First-principles data

Compound & Symmetry & System & Theory & Result & experiment \\
\hline
CoB & Pnma, no. 62 & (010) in-plane biaxial strain of +1.5% & PBEsol+DMFT & Sommerfeld parameter γ 0.948 mJ/(mol K²) & unstrained CoB (Pnma): Sommerfeld coefficient 0.66 mJ/(mol K²) \\
ordered Ga0.5Al0.5Sb & R3m, no. 160 & - & DFT (r2SCAN) & frequency of the lowest Γ-point optical mode (negative values denote imaginary frequencies) 46.17 1/cm; Cp (300 K) 46.66 J/(mol K) & - \\
V4Y3GdO16 & C222, no. 21 & - & DFT (r2SCAN) & vibrational entropy S_vib at T = 50 K 26 J/(mol K); vibrational entropy S_vib at T = 100 K 113 J/(mol K); vibrational entropy S_vib at T = 200 K 307 J/(mol K); vibrational entropy S_vib at T = 298 K 468 J/(mol K); vibrational entropy S_vib at T = 600 K 818 J/(mol K); vibrational entropy S_vib at T = 1000 K 1104 J/(mol K) & - \\
IrMg2Ca6 & Fm-3m, no. 225 & - & DFT (r2SCAN) & energy above the convex hull 79 meV atom⁻¹; cohesive energy (E_coh) 2.68 eV/atom; electronic density of states at the Fermi level N(EF) 0.62 per eV per atom; band-structure Sommerfeld coefficient γ_band 13.14 mJ/(mol K²); density 2.52 g/cm3; ΔEf with SOC -0.107 eV/atom & - \\